Calculated properties

| Crystal | Symmetry | System | Theory | Remark | Result |
|---|---|---|---|---|---|
| La2HfSn2 | Immm | - | DFT (r2SCAN) | - | average DOS within approximately ±0.2 eV of the Fermi level 0.728 states/eV per atom; Hill shear modulus 39.95 GPa; Hill Young's modulus EH 99.93 GPa; ν (Hill average) 0.251; longitudinal wave speed cL in a polycrystal 3.970 km s⁻¹; shear sound speed (polycrystalline) 2.290 km s⁻¹ |
| Ti3TaP2 | I4mm, no. 107 | - | MS-PBEl | doubtful: the average over energy may be far from the value at the Fermi level itself, and can even change the other way | average DOS within approximately ±0.2 eV of the Fermi level 0.538 states/eV per atom |
| MoB | I41/amd, no. 141 | - | DFT (PBEsol) | - | average DOS within approximately ±0.2 eV of the Fermi level 0.327 states/eV per atom |
| MnW3Ta2 | R-3m, no. 166 | - | AM05 | - | average DOS within approximately ±0.2 eV of the Fermi level 0.998 states/eV per atom; spin polarisation of the electronic states near the Fermi level 31.10 %; largest local spin magnetic moment μ_spin 1.488 μ_B |
| Ta2NbWSe6 | R3 | - | hybrid DFT (HSE06) | - | average DOS within approximately ±0.2 eV of the Fermi level 0.538 states/eV per atom |
| In2Cu6N | Fm-3m, no. 225 | on the lattice of Ni6In2N | AM05 | - | average DOS within approximately ±0.2 eV of the Fermi level 0.474 states/eV per atom |
| W3HfC2As2 | P3m1, no. 156 | - | DFT (r2SCAN) | - | average DOS within approximately ±0.2 eV of the Fermi level 0.432 states/eV per atom |
| Cu4Zr3Ge2 | P-62m, no. 189 | - | MS-B86bl | - | average DOS within approximately ±0.2 eV of the Fermi level 0.358 states/eV per atom |
| Sn2VS3Se3 | R3, no. 146 | +2.4% biaxial strain in the (0001) plane, other dimensions held | optB86b-vdW | - | average DOS within approximately ±0.2 eV of the Fermi level 0.300 states/eV per atom |
| YZn3Al2 | Cmmm | - | BEEF-vdW | - | average DOS within approximately ±0.2 eV of the Fermi level 0.467 states/eV per atom |
| Fe2Y2CSi2 | C2/m, no. 12 | at 6 GPa | r2SCAN+SOC | - | average DOS within approximately ±0.2 eV of the Fermi level 0.424 states/eV per atom |
| MgZn2WAs4 | I-42m | - | SCAN | - | average DOS within approximately ±0.2 eV of the Fermi level 0.089 states/eV per atom |
| CaGa3Al | I4mm | at 4 GPa | r2SCAN+D4 | - | average DOS within approximately ±0.2 eV of the Fermi level 0.167 states/eV per atom |
| fcc Ir | - | +3% biaxial strain in the (110) plane, other dimensions held | DFT (r2SCAN) | - | average DOS within approximately ±0.2 eV of the Fermi level 0.999 states/eV per atom; ⟨vF⟩ 7.306 10⁵ m/s; total energy per atom referenced to zero strain 66.69 meV atom⁻¹; mean biaxial stress (tension positive) 23.04 GPa |
| Hf2Ta2GeSi | P4mm, no. 99 | - | WC | - | average DOS within approximately ±0.2 eV of the Fermi level 0.635 states/eV per atom |
| Au4PdY | F-43m, no. 216 | - | rSCAN | - | average DOS within approximately ±0.2 eV of the Fermi level 0.537 states/eV per atom |